DFT results

CdBi2 in I4122, #98 | PET-OMAD-S (machine-learned potential) | cell volume (12 atoms): 400.3 Å³ | volume per atom: 33.35 Å³